First-principles data

r2SCAN+rVV10 run on non-crystalline Si0.85Al0.15O1.925 (remark: a learned potential made the glass) finished: electronic dielectric constant = 2.23, ε_static = 4.30
r2SCAN+rVV10 run on non-crystalline HfO2-Ta2O5-Al2O3 (18.1 mol% Ta2O5 and 6.9 mol% Al2O3, balance HfO2) (remark: a learned potential made the glass) finished: electronic dielectric constant = 4.25, ε_static = 18.4
r2SCAN+rVV10 run on amorphous Zn64Sn31In5 oxide (remark: a learned potential made the glass) finished: electronic dielectric constant = 4.30, ε_static = 14.8
r2SCAN+rVV10 run on non-crystalline Si0.42Al0.23Mg0.23Sr0.12OxNy (N/(N+O) = 0.44) (remark: a learned potential made the glass) finished: electronic dielectric constant = 3.29, ε_static = 9.83
r2SCAN+rVV10 run on non-crystalline Ta2O5-SiO2-HfO2 (34.2 mol% Ta2O5 and 20.1 mol% HfO2, balance SiO2) (remark: a learned potential made the glass) finished: electronic dielectric constant = 3.44, ε_static = 12.6
r2SCAN+rVV10 run on non-crystalline ZrO2-Y2O3 (31.6 mol% Y2O3, balance ZrO2) (remark: a learned potential made the glass) finished: electronic dielectric constant = 4.27, ε_static = 20.6